Computed values

LiSc3Cu8 (space group R3m, no. 160) by DFT-r2SCAN → formation enthalpy -0.2 eV atom⁻¹
Hf2Ga3Al (space group Cmmm) by DFT-r2SCAN → formation enthalpy -0.5 eV atom⁻¹
Nb5Ru (space group P4/mmm, no. 123) by DFT-r2SCAN → electronic DOS in a window of about ±0.2 eV centered on the Fermi energy 0.734 states/eV per atom
Y2Pt9Ge (space group P4/mmm, no. 123) by DFT-r2SCAN → average Bader volume of Y 12.1 Å³, average Bader volume of Pt 18.0 Å³, average Bader volume of Ge 12.0 Å³
Na3GaSn3S8 (space group R-3m, no. 166) by DFT-r2SCAN → NN Ga–S separation 2.49 Å, NN Sn–S separation 2.65 Å, NN Na–S separation 2.86 Å
tetragonal Si3Ge (110) [diamond structure (100)]/orthorhombic MoO3 (100) stack by r2SCAN+rVV10 with HSE06 band edges → Ev(film) - Ev(substrate) 2.68 eV, Ec(film) - Ec(substrate) 0.297 eV
In4AsP3 (space group P-43m), In vacancy, in the growth that favours it most by r2SCAN+rVV10 with HSE06 band edges → formation energy at the VBM for charge state +3 1.85 eV, formation energy at the VBM for charge state +2 2.16 eV, formation energy at the VBM for charge state +1 2.10 eV, formation energy at the VBM for charge state 0 3.03 eV, formation energy at the VBM for charge state -2 4.66 eV, formation energy at the VBM for charge state -3 5.52 eV
Mg4Co7Sb6 (space group Im-3m, no. 229) by DFT-r2SCAN → total spin magnetization with SOC 0.65 μB per formula unit
Ca8CuIn2 (space group C2/m, no. 12) by DFT-r2SCAN → average QTAIM charge of Ca 1.17 e, average QTAIM charge of Cu -3.25 e, average QTAIM charge of In -3.08 e
Fe (110)/rutile-type GeO2 (100) by r2SCAN+rVV10 (remark: the interface didn't stay intact) → interfacial spacing d 1.00 Å
CuHfSnS3 (space group Pmma, no. 51) by r2SCAN+rVV10 → volume-specific absorption cross-section σ_abs/V of a small sphere in H₂O (400–700 nm) 11 μm²/μm³, volume-specific absorption cross-section σ_abs/V of a small sphere in H₂O (700–1350 nm) 8.5 μm²/μm³
Sr3Pt7In2 (space group R-3m, no. 166) by DFT-r2SCAN → spectral width of the indefinite-permittivity range 0.00 eV, interband ε2 averaged over 800–2500 nm 44